According to DFT-r2SCAN, CMnSc (C2/m, monoclinic) has an energy above hull of 137 meV/atom, a cohesive energy of 5.24 eV/atom, a states at Fermi level of 0.44 per eV per atom, an unenhanced Sommerfeld coefficient of 3.09 mJ/(mol K²) and a density of 5.19 g/cm³.

According to r2SCAN, harmonic, Ni5CoS8 (R-3m) has a ratio of the lowest phonon gap's upper edge to its lower (1 if there is no gap) by r2SCAN of 1, a zero-point energy by r2SCAN of 49.7 meV per atom and a vibrational entropy at 298 K by r2SCAN of 312 J/(mol K).

According to PBEsol+DMFT, sodium nickelate (NaNiO2) (P2$_1$/c, monoclinic) has an electronic heat capacity coefficient γ of 39.540 mJ/(mol K²).

At the DFT-r2SCAN level, Ca$_3$Ge$_2$In$_4$ (P$\bar{6}$2m, hexagonal) shows an energy above hull of 42 meV/atom, a cohesive energy of 3.16 eV/atom, a states at Fermi level of 0.38 per eV per atom, an unenhanced Sommerfeld coefficient of 8.01 mJ/(mol K²) and a density of 5.29 g/cm³.

According to PBEsol+DMFT, NSn$_3$V (C2/m, monoclinic) (remark: doubtful: the cells may differ in a second way, such as a distortion that only some of them made, so their differences needn't come from the stated change) has an electronic heat capacity coefficient γ of 8.125 mJ/(mol K²).

According to first-order quasi-harmonic phonons in HSE06 (with r2SCAN's k-mesh correction), anatase-type zirconium oxide (ZrO2) (I4$_1$/amd, tetragonal) has a mean linear thermal expansion at 300 K by HSE06 of 2.1 10⁻⁶/K, a mean linear thermal expansion from 300 to 1000 K by HSE06 of 3.1 10⁻⁶/K, a mean Grüneisen parameter at 300 K by HSE06 of 0.52, a thermal pressure coefficient at 300 K by HSE06 of 1.15 MPa/K, a Reuss bulk modulus at 300 K by HSE06 of 185.7 GPa and a heat capacity at constant pressure at 300 K by HSE06 of 57.0 J/(mol K). When ZrO2 (phase not stated) is measured, the linear thermal expansion coefficient is 8 10⁻⁶/K, the bulk modulus is 212 GPa and the heat capacity is 56.1 J/(mol K) (300 K, tabulated as constant-volume specific heat).

At the r2SCAN, harmonic level, Cu$_2$SSe$_2$Sn (Cmc2$_1$, orthorhombic) shows a vibrational entropy at 298 K by r2SCAN of 223.8 J/(mol K), a highest phonon at Γ without the LO shift by r2SCAN of 285 cm⁻¹, a most imaginary phonon (negative, or 0 if there is none) by r2SCAN of 0 cm⁻¹, a lowest optical phonon at Γ (negative if imaginary) by r2SCAN of 45 cm⁻¹, a mean phonon frequency by r2SCAN of 152 cm⁻¹ and a zero-point energy by r2SCAN of 28.3 meV per atom.

At the DFT-r2SCAN level, Mg$_3$Pt$_{12}$W (P4/mmm, tetragonal) shows an energy above hull of 2 meV/atom, a cohesive energy of 5.63 eV/atom, a states at Fermi level of 0.76 per eV per atom, an unenhanced Sommerfeld coefficient of 28.8 mJ/(mol K²), a density of 17.74 g/cm³ and a formation energy with spin-orbit coupling of -0.526 eV/atom.

According to r2SCAN+rVV10, As$_2$PtRb$_2$ (Cmcm, orthorhombic) has a vibrational entropy (50 K) of 51.5 J/(mol K), a vibrational entropy (100 K) of 111.0 J/(mol K), a vibrational entropy (200 K) of 187.5 J/(mol K), a vibrational entropy (298 K) of 235.0 J/(mol K), a vibrational entropy (600 K) of 320.5 J/(mol K) and a vibrational entropy (1000 K) of 384.0 J/(mol K).

At the PBEsol+DMFT level, Nb$_4$Sn$_2$V (R$\bar{3}$m, rhombohedral) shows an electronic heat capacity coefficient γ of 31.150 mJ/(mol K²).

At the r2SCAN+rVV10 level, Ga$_2$GeTe$_4$ (I$\bar{4}$2m, tetragonal) shows an energy above hull of 132 meV/atom, a cohesive energy of 3.04 eV/atom, a states at Fermi level of 0.09 per eV per atom, an unenhanced Sommerfeld coefficient of 1.47 mJ/(mol K²), a density of 5.26 g/cm³ and a formation energy with spin-orbit coupling of -0.155 eV/atom.

According to DFT-r2SCAN, Hf2Bi (C2/m) has an energy above hull of 0.0 meV/atom, a cohesive energy of 5.21 eV/atom, a states at Fermi level of 0.39 per eV per atom, an unenhanced Sommerfeld coefficient of 2.79 mJ/(mol K²), a density of 13.34 g/cm³ and a formation energy with spin-orbit coupling of -0.188 eV/atom.

According to PBEsol+DMFT, Mo$_2$SSe$_3$ (C2/m, monoclinic) has an electronic heat capacity coefficient γ of 5.070 mJ/(mol K²).

According to DFT-PBEsol, C$_3$Ge (Imm2, orthorhombic) has a mean linear thermal expansion coefficient at 300 K of 2.568 10⁻⁶/K, a mean Grüneisen parameter at 300 K of 0.820, a heat capacity at constant pressure at 300 K of 50.92 J/(mol K) and an entropy at 298.15 K of 35.752 J/(mol K).

At the PBEsol+DMFT level, B$_6$NbSc$_2$ (P6/mmm, hexagonal) shows an electronic heat capacity coefficient γ of 4.095 mJ/(mol K²).

According to PET-MAD, harmonic, on a structure that the potential relaxed and DFT didn't, Ti3AlP4 (P3m1) has a ratio of the lowest phonon gap's upper edge to its lower (1 if there is no gap) by a learned potential of 1, a zero-point energy by a learned potential of 51.8 meV per atom and a vibrational entropy at 298 K by a learned potential of 176.8 J/(mol K).